Within HSE06, corrected for spin-orbit coupling, kyawthuite (BiSbO<sub>4</sub>) in C2/c, monoclinic is found to have an enthalpy of formation of -1.25 eV per atom.